RhAsS (Pca2$_1$), at a temperature of 300 K | DFT (r2SCAN) | lattice thermal conductivity: 28 W m-1 K-1 | lattice contribution to thermal conductivity in the isotopically pure limit: 28 W m-1 K-1 | lattice thermal conductivity κ$_L$ for 100 nm grains: 13 W m-1 K-1 | lattice thermal diffusivity α$_L$: 13 mm²/s | C$_V$: 2.23 MJ/(m³ K) | mode-heat-capacity-weighted average anharmonic linewidth as a percentage of frequency: 0.25
MgRa$_2$Cl$_6$ (P2$_1$/c), at a temperature of 300 K | r²SCAN+rVV10 | lattice thermal conductivity: 0.51 W m-1 K-1 | lattice contribution to thermal conductivity in the isotopically pure limit: 0.51 W m-1 K-1 | lattice thermal conductivity κ$_L$ for 100 nm grains: 0.47 W m-1 K-1 | lattice thermal diffusivity α$_L$: 0.34 mm²/s | C$_V$: 1.47 MJ/(m³ K) | mode-heat-capacity-weighted average anharmonic linewidth as a percentage of frequency: 7.2
MnNiCa$_3$O$_6$ (R$\bar{3}$c), at a temperature of 300 K | r²SCAN+U | lattice thermal conductivity along the a axis: 4.0 W m-1 K-1 | b-axis lattice thermal conductivity: 4.0 W m-1 K-1 | κ$_{ph}$ ∥ c: 6.3 W m-1 K-1
KCs$_2$BP$_2$ (C2/m), at a temperature of 300 K | r²SCAN+rVV10 | lattice thermal conductivity along the a axis: 0.42 W m-1 K-1 | b-axis lattice thermal conductivity: 0.59 W m-1 K-1 | κ$_{ph}$ ∥ c: 0.43 W m-1 K-1
Al$_2$SrAs$_2$ (R$\bar{3}$m), at a temperature of 300 K | r²SCAN+rVV10 | lattice thermal conductivity along the a axis: 13 W m-1 K-1 | b-axis lattice thermal conductivity: 13 W m-1 K-1 | κ$_{ph}$ ∥ c: 11 W m-1 K-1
neodymium aluminum borate (R32), at a temperature of 600 K | DFT (r2SCAN) | lattice thermal conductivity: 5.1 W m-1 K-1 | lattice contribution to thermal conductivity in the isotopically pure limit: 5.1 W m-1 K-1 | lattice thermal conductivity κ$_L$ for 100 nm grains: 4.5 W m-1 K-1 | lattice thermal diffusivity α$_L$: 1.4 mm²/s | C$_V$: 3.73 MJ/(m³ K) | mode-heat-capacity-weighted average anharmonic linewidth as a percentage of frequency: 2.4
ZnCa$_2$N$_2$ (I4/mmm), at a temperature of 600 K | DFT (r2SCAN) | lattice thermal conductivity: 5.8 W m-1 K-1 | lattice contribution to thermal conductivity in the isotopically pure limit: 6.0 W m-1 K-1 | lattice thermal conductivity κ$_L$ for 100 nm grains: 4.6 W m-1 K-1 | lattice thermal diffusivity α$_L$: 2.4 mm²/s | C$_V$: 2.46 MJ/(m³ K) | mode-heat-capacity-weighted average anharmonic linewidth as a percentage of frequency: 3.5
NiS$_6$F$_2$ (C2/m), at a temperature of 300 K | r²SCAN+rVV10 | lattice thermal conductivity along the a axis: 2.9 W m-1 K-1 | b-axis lattice thermal conductivity: 0.84 W m-1 K-1 | κ$_{ph}$ ∥ c: 0.62 W m-1 K-1
Ti$_2$MnMgO$_6$ (R3), at a temperature of 600 K | r²SCAN+U | lattice thermal conductivity along the a axis: 4.5 W m-1 K-1 | b-axis lattice thermal conductivity: 4.5 W m-1 K-1 | κ$_{ph}$ ∥ c: 3.8 W m-1 K-1
Sn$_2$MnO$_6$ (P4$_2$/mnm), at a temperature of 600 K | r²SCAN+U | lattice thermal conductivity along the a axis: 12 W m-1 K-1 | b-axis lattice thermal conductivity: 12 W m-1 K-1 | κ$_{ph}$ ∥ c: 14 W m-1 K-1
Hf$_3$Sr$_2$O$_8$ (C2/m), at a temperature of 300 K | DFT (r2SCAN) | lattice thermal conductivity along the a axis: 5.4 W m-1 K-1 | b-axis lattice thermal conductivity: 7.3 W m-1 K-1 | κ$_{ph}$ ∥ c: 8.5 W m-1 K-1
BaPdPtO6 (P312), at 600 K | DFT (r2SCAN) | lattice thermal conductivity: 2.9 W m-1 K-1 | lattice contribution to thermal conductivity in the isotopically pure limit: 2.9 W m-1 K-1 | lattice thermal conductivity κ$_L$ for 100 nm grains: 2.5 W m-1 K-1 | lattice thermal diffusivity α$_L$: 1.1 mm²/s | C$_V$: 2.53 MJ/(m³ K) | mode-heat-capacity-weighted average anharmonic linewidth as a percentage of frequency: 2.5